{"compound": "TaN(101̄1) (P6̄m2)/MoS₂(0001) (R3m) interface", "method": "r2SCAN+rVV10", "remark": "this method failed a lab check: work of separation", "work of separation W_sep [J m-2]": 1.96}
{"compound": "Al(110) (Fm3̄m)/ScPtSb(110) (F4̄3m) interface, fit 2", "method": "r2SCAN+rVV10", "remark": "this method failed a lab check: work of separation", "work of separation W_sep [J m-2]": 1.75}
{"compound": "LaZn(110) (Pm3̄m)/Ag₃AsSe₃(112̄0) (R3c) interface", "method": "r2SCAN+rVV10", "remark": "this method failed a lab check: work of separation", "work of separation W_sep [J m-2]": 1.99}
{"compound": "LuPO₄(100) (I4₁/amd)/MgF₂(110) (P4₂/mnm) interface", "method": "r2SCAN+rVV10", "work of separation W_sep [J m-2]": 0.66, "shortest interfacial contact distance [angstrom]": 2.18, "interface dipole potential step ΔV [eV]": -0.97}
{"compound": "Cu(111) (Fm3̄m)/W(111) (Im3̄m) interface", "method": "r2SCAN+rVV10", "work of separation W_sep [J m-2]": 3.67, "shortest interfacial contact distance [angstrom]": 2.39, "V_CPD [eV]": 0.58}
{"compound": "Tb(101̄0) (P6₃/mmc)/YSe(100) (Fm3̄m) interface", "method": "r2SCAN+rVV10", "work of separation W_sep [J m-2]": 1.33, "shortest interfacial contact distance [angstrom]": 2.81, "V_CPD [eV]": 0.705}
{"compound": "Cmcm InPO4(011) on I4/mmm Sr4As2O(001)", "method": "r2SCAN+rVV10", "work of separation W_sep [J m-2]": 1.33, "shortest interfacial contact distance [angstrom]": 2.29}
{"compound": "Im-3m K(100) on P63/mcm Ta5N6(10-10)", "method": "r2SCAN+rVV10", "work of separation W_sep [J m-2]": 1.31, "shortest interfacial contact distance [angstrom]": 2.57, "V_CPD [eV]": -1.86}